Computed values

Task: estimate the r2SCAN+rVV10 result for K₂LiGaSb₂ [Ibam].
Answer: normalized first moment of the occupied Sb 5s projected density of states about the VBM -8.54 eV, n(Sb 5p) per atom summed over filled states 4.2 and normalized first moment of the occupied Sb 5p projected density of states about the VBM -1.64 eV